{"formula": "FeVF6", "sg": "Fm-3m", "xc": "PET-OMat-S (machine-learned potential)", "remark": "not the ground state", "longitudinal wave velocity of the polycrystalline aggregate [km s⁻¹]": 7.479, "transverse sound velocity v_t of the polycrystalline aggregate [km s⁻¹]": 4.061, "Debye temperature from elastic constants [K]": 545.8}
{"formula": "SnGaIn4Sc6", "sg": "I4/mmm", "xc": "PBEsol", "longitudinal wave velocity of the polycrystalline aggregate [km s⁻¹]": 4.625, "transverse sound velocity v_t of the polycrystalline aggregate [km s⁻¹]": 2.591, "Debye temperature from elastic constants [K]": 311.0}
{"formula": "Ni4VY", "sg": "F-43m", "xc": "PET-OMat-S (machine-learned potential)", "remark": "not the ground state", "longitudinal wave velocity of the polycrystalline aggregate [km s⁻¹]": 4.949, "transverse sound velocity v_t of the polycrystalline aggregate [km s⁻¹]": 2.312, "Debye temperature from elastic constants [K]": 322.9}
{"formula": "Cu3PSe4", "sg": "P-43m", "xc": "PET-OMAD-S (machine-learned potential)", "longitudinal wave velocity of the polycrystalline aggregate [km s⁻¹]": 4.445, "transverse sound velocity v_t of the polycrystalline aggregate [km s⁻¹]": 2.234, "Debye temperature from elastic constants [K]": 274.7}
{"formula": "Al3PAsSb", "sg": "C222_1", "xc": "PBEsol", "longitudinal wave velocity of the polycrystalline aggregate [km s⁻¹]": 5.757, "transverse sound velocity v_t of the polycrystalline aggregate [km s⁻¹]": 3.221, "Debye temperature from elastic constants [K]": 370.8}
{"formula": "InRu2LuY2", "sg": "I4/mmm", "xc": "PBEsol", "longitudinal wave velocity of the polycrystalline aggregate [km s⁻¹]": 4.177, "transverse sound velocity v_t of the polycrystalline aggregate [km s⁻¹]": 2.239, "Debye temperature from elastic constants [K]": 270.7}
{"formula": "BaGa2", "sg": "Fd-3m", "xc": "SevenNet-0 (machine-learned potential)", "longitudinal wave velocity of the polycrystalline aggregate [km s⁻¹]": 2.820, "transverse sound velocity v_t of the polycrystalline aggregate [km s⁻¹]": 1.282, "Debye temperature from elastic constants [K]": 144.7}
{"formula": "Cs2SbF6", "sg": "Fm-3m", "xc": "r²SCAN", "longitudinal wave velocity of the polycrystalline aggregate [km s⁻¹]": 2.284, "transverse sound velocity v_t of the polycrystalline aggregate [km s⁻¹]": 1.119, "Debye temperature from elastic constants [K]": 134.1}